Calculated properties

| crystal | space group | functional | remark | result |
|---|---|---|---|---|
| IrBi₂ | P2₁/c | DFT (PBEsol) | - | volume of the unit cell (12 atoms) 294.9 Å³ |
| HAsTeO₅ | P2₁/c | HSE06+D3 | - | volume of the unit cell 404.5 Å³; number of atoms in the cell 32 |
| TeSe₃ | Cmmm | PET-OMat-S (machine-learned potential) | - | volume of the unit cell (8 atoms) 201.7 Å³ |
| MgCdTe₂ | P3m1 | PET-OMat-S (machine-learned potential) | - | volume of the unit cell 141.7 Å³; number of formula units Z 1 |
| SnHgS₂ | P3̄m1 | hybrid DFT (HSE06) | doubtful: it relaxed to a cell whose proportions differ from the given one's by over 8% | volume of the unit cell 115.6 Å³; number of atoms in the cell 4 |
| YSc₄In₃N₈ | Pm | DFT (PBEsol) | - | volume of the unit cell (Z = 1) 194.0 Å³ |
| NaCuAs | P63/mmc | DFT (PBE) | - | volume of the unit cell 127.3 Å³; number of atoms in the cell 6; volume per atom 21.22 Å³ |
| SrHfN₂ | P4/nmm | DFT (r2SCAN) | - | volume of the unit cell 133.2 Å³; number of formula units Z 2 |
| GaAl₂Sb₃ | P3m1 | DFT (r2SCAN) | - | volume of the unit cell (Z = 1) 174.9 Å³ |
| Sr₆ZnN | C2/m | r2SCAN+rVV10 | - | volume of the unit cell (16 atoms) 629.9 Å³ |
| Pt₄S₄SeTe₃ | R3m | PET-MAD-S 1.6 (machine-learned potential) | - | volume of the unit cell (hexagonal axes) 876.3 Å³; number of formula units Z 3 |
| Sn₃GeO₈ | Pmm2 | SevenNet-0 (machine-learned potential) | - | volume of the unit cell 285.5 Å³; number of formula units Z 2 |
| Sr₃Nb₄O₁₂ | Pmma | DFT (r2SCAN) | - | volume of the unit cell (38 atoms) 510.7 Å³ |
| C₁₈H₈S₄ | P2₁/c | r2SCAN+D3(BJ) | - | volume of the unit cell 1393 Å³; number of formula units Z 4; volume per atom 11.61 Å³ |
| CuZn₂AlTe₄ | Aem2 | SevenNet-0 (machine-learned potential) | - | volume of the unit cell 921.7 Å³; number of atoms in the cell 32 |
| Al2Si4S11 | P-1 | r2SCAN+D3(BJ) | - | volume of the unit cell (Z = 1) 402.3 Å³ |
| Zn₂Ga₉Al | P4/mmm | DFT (r2SCAN) | - | volume of the unit cell (12 atoms) 209.6 Å³; volume per atom 17.47 Å³ |
| TaTi₃Mn₈Al₄ | Pm3̄m | SevenNet-0 (machine-learned potential) | - | volume of the unit cell 212.6 Å³; number of formula units Z 1 |
| In₄SbAsP₂ | I4̄ | r2SCAN+rVV10 | - | volume of the unit cell 451.4 Å³; number of formula units Z 2; volume per atom 28.21 Å³ |
| MnP₄O₁₁ | P2₁/c | r2SCAN+U | - | volume of the unit cell 878.7 Å³; number of atoms in the cell 64 |
| KHo₂CuSe₄ | Cmcm | DFT (r2SCAN) | - | volume of the unit cell 807.4 Å³; number of atoms in the cell 32; volume per atom 25.23 Å³ |
| smithsonite (ZnCO3) | R-3c | PET-MAD-S 1.6+D3(BJ) (machine-learned potential) | - | volume of the unit cell (hexagonal axes, 30 atoms) 277.7 Å³; volume per atom 9.258 Å³ |
| ZrNiP | P6̄2m | DFT (PBE) | - | volume of the unit cell 129.4 Å³; number of formula units Z 3 |
| W3Se5Te | Cm | GFN1-xTB (tight binding) | doubtful: it relaxed to a cell whose proportions differ from the given one's by over 8% | volume of the unit cell 339.8 Å³; number of atoms in the cell 18 |
| gamma-Sn₃N₄ | - | PBEsol, at 300 K with vibrations, on the crystal relaxed again in that | - | volume of the unit cell 745.9 Å³; number of formula units Z 8; volume per atom 13.32 Å³ |
| Hf₂N₂O | C2/m | DFT (r2SCAN) | - | volume of the unit cell 355.5 Å³; number of formula units Z 6; volume per atom 11.85 Å³ |
| K₃YF₆ | P2₁/c | revPBE+D3 | - | volume of the unit cell (20 atoms) 389.6 Å³ |
| Sn₂SiGeO₈ | Pmmm | WC | - | volume of the unit cell 129.5 Å³; number of formula units Z 1 |
| MgZnSe₂ | Pmn2₁ | DFT-LDA | - | volume of the unit cell (8 atoms) 192.5 Å³ |
| CuZn₂SeO₆ | C2/c | r2SCAN+U | - | volume of the unit cell (Z = 4) 424.8 Å³ |
| FeCo₂Ni₃ | C2/m | DFT (PBEsol) | - | volume of the unit cell (12 atoms) 126.5 Å³; volume per atom 10.54 Å³ |
| NaLiNb₂S₆ | R32 | DFT (PBEsol) | - | volume of the unit cell (hexagonal axes, 30 atoms) 595.3 Å³ |